Simulation summary

Task: estimate the r2SCAN+rVV10 result for monoclinic Cs2NaAcI6 (P21/c).
Answer: unit cell volume 913.8 Å³ and number of atoms in the cell 20

Q: What does DFT (r2SCAN) give for orthorhombic Ti7As2S2 (Imm2)?
A: The volume of the unit cell is 336.8 Å³, the number of formula units Z is 2 and the volume per atom is 15.31 Å³.

Task: estimate the r2SCAN+rVV10 result for HfTi3Si4 (Pmc21).
Answer: unit cell volume 244.1 Å³ and number of formula units Z 2

Task: estimate the HSE06+D3(BJ) result for PtNiTe4 (P2/m).
Answer: cell volume V 132.4 Å³ and number of atoms in the cell 6